DFT results

At the r2SCAN+rVV10 level, rhombohedral BaGeF6(10-10) on a t-ZrO2(001) substrate shows an interface separation energy of 0.570 J/m2, a closest atomic contact across the interface of 2.35 Å and an interface dipole barrier of -0.567 eV.

At the r2SCAN+rVV10 with HSE06 band edges level, F-43m InAs(110) on I4/mmm Ca4Sb2O(001) shows a VBO (InAs relative to Ca4Sb2O) of -0.37 eV and a CBO (InAs relative to Ca4Sb2O) of -1.45 eV.

According to r2SCAN + spin-orbit coupling, free carriers (electrons) in Ba1 Cu1 La1 Se1 Te2 (space group Cmcm) (remark: The undoped crystal's own electrons and holes change the coefficient by 10 μV/K or more up to 10¹⁸ per cm³ at 900 K, and the second set's often at heavier doping and lower temperature too. Those values hang on the gap, and on giving electrons and holes the same relaxation time. r2SCAN usually makes a gap too narrow. HSE06 gives these bands a gap of 1.22 eV) has a thermoelectric power at 900 K and a carrier density of 1e+18 cm⁻³ of -520 μV/K, a thermoelectric power at 900 K and a carrier density of 1e+19 cm⁻³ of -368 μV/K and a thermoelectric power at 900 K and a carrier density of 1e+20 cm⁻³ of -182 μV/K.

At the r²SCAN level, Ca4 K2 O21 Si8 (space group P-1) shows a number of 3p electrons per potassium atom in filled states of 6.0, a mean energy of the filled potassium 3p states measured from the valence band edge of -11.20 eV, a number of 3p electrons per silicon atom in filled states of 0.9, a mean energy of the filled silicon 3p states measured from the valence band edge of -4.46 eV, a number of 2p electrons per oxygen atom in filled states of 5.2 and a mean energy of the filled oxygen 2p states measured from the valence band edge of -2.53 eV.

At the r2SCAN + spin-orbit coupling level, P1 Ru2 V1 (space group Cmcm) shows an orbital moment per V atom (M ∥ c) of -0.006 μB.

According to r2SCAN+rVV10, C10H10N4PtS4 (space group P-1) has a volume of 12.1 Å^3/atom.

According to r²SCAN, Mg2 N3 Nb1 (space group P4_2/mnm) has a density ρ of 3.16 g/cm3, an energy relative to competing phases of 178 meV per atom and an atomisation energy per atom of 5.10 eV atom⁻¹.

At the r²SCAN level, Cu1 La1 O6 Ru1 Sr1 (space group Pc) shows a VB1–VB2 splitting in the spin channel of the VBM of 0.00 eV.

At the PET-OMAD-S (machine-learned potential) level, Ga7Ge5 (space group Cm) (remark: doubtful) shows a K0 of 74 GPa.

At the r2SCAN+rVV10 level, Au2 Ba3 Sb4 Zn2 (space group P-3m1) shows a shear elastic modulus of 25.2 GPa, an E of 64.9 GPa, a Poisson ratio of 0.29, a density ρ of 7.18 g/cm3, a B of 49.0 GPa and a universal anisotropy index (5G_V/GR + KV/KR − 6) of 0.72.

According to r²SCAN, In6 La1 Y2 (space group P6/mmm) (remark: metallic, and in good metals electrons carry most of the heat) has a K/G of 2.02, a longitudinal wave speed cL of 3.79 km/s, a transverse sound velocity of 2.07 km/s, a Debye velocity of 2.31 km/s, a Debye temperature (ΘD) of 231 K and a κL,min of 0.50 W/(m·K).

At the r2SCAN+U level, Mg1 Ni1 O12 P4 (space group C2/c) shows an effective mass of holes in the c direction of 3.0 mₑ and a b-axis hole mass mh,b of 4.3 mₑ.

At the LDA level, Ge3 Hf3 Ni1 Pt2 (space group P3m1) (remark: doubtful: it includes the strain energy of another functional's geometry) shows an E_form of -0.93 eV atom⁻¹.

At the r²SCAN level, antiperovskite Na3OBr shows a K/G of 1.42, a longitudinal wave speed cL of 4.89 km/s, a transverse sound velocity of 2.95 km/s, a Debye velocity of 3.26 km/s, a Debye temperature (ΘD) of 366 K and a κL,min of 0.85 W/(m·K).

According to HSE06, Mg7 Sn4 Zn1 (space group P-43m) (in the Mg7ZnGe4 lattice) has a lowest zone-center optical phonon frequency (negative if imaginary) of 47.58 cm^-1.

According to r2SCAN+rVV10, Rh2 Sn1 Te1 (space group P2_1/c) has an E_form of -0.44 eV atom⁻¹.

At the r2SCAN+rVV10 level, SrSn2Br6·5H2O (space group C2/c) shows a K0 of 19 GPa.

According to r²SCAN, O6 Rb4 (space group P1) has a phonon free energy at 50 K of 35 meV per atom, a phonon free energy at 100 K of 28 meV per atom, a phonon free energy at 200 K of 3 meV per atom, a phonon free energy at 298 K of -33 meV per atom, a phonon free energy at 600 K of -185 meV per atom and a phonon free energy at 1000 K of -444 meV per atom.

According to r2SCAN with HSE06 band edges, a native N interstitial in C1 Ca4 N4 (space group Pnma) has an E(+/2+) - E_VBM of 0.26 eV, an E_CBM - E(+/2+) of 2.52 eV, an E(0/+) - E_VBM of 1.01 eV, an E_CBM - E(0/+) of 1.77 eV, an E(-/0) - E_VBM of 1.77 eV and an E_CBM - E(-/0) of 1.01 eV.

According to r2SCAN+rVV10 with HSE06 band edges, P-3m1 SrMg2N2(0001) on P61 In2Se3(10-10) has a VBO (SrMg2N2 relative to In2Se3) of 0.35 eV and a CBO (SrMg2N2 relative to In2Se3) of 1.43 eV.

According to r²SCAN, Ir1 Mg4 Pd1 Si2 (space group P-6m2) has a K0 of 104 GPa.

At the r²SCAN level, Ir1 Mg2 Ni1 (space group P4/mmm) shows an E_form of -0.25 eV atom⁻¹.

According to HSE06 + spin-orbit coupling, Sn1 Te4 Zr1 (space group Cmc2_1) has an intrinsic thermopower at 300 K with a scattering rate proportional to the density of states of 539 μV/K, an intrinsic thermopower at 600 K with a scattering rate proportional to the density of states of 310 μV/K and an intrinsic thermopower at 900 K with a scattering rate proportional to the density of states of 225 μV/K.

According to r²SCAN, Cd1 Mg1 O2 (space group I-42d) (remark: signs depend on the cell's orientation) has a piezoelectric modulus e14 of 0.80 C/m² and a piezoelectric modulus e36 of 0.87 C/m².